First-principles data

## NbMo$_{3}$Mn$_{3}$ in P$\bar{6}$m2
r²SCAN+rVV10 results
magnetic moment: 0.00 μB per formula unit